DFT results

When epsilon-Fe2N-type W₂C is calculated with r²SCAN, the unit cell volume (9 atoms) is 112.2 Å³ and the volume per atom is 12.47 Å³.

We ran PET-MAD-S 1.6 (machine-learned potential) on CuTlO₂ [R3̄m, #166] and found that its unit cell volume (hexagonal axes, Z = 3) is 183.4 Å³.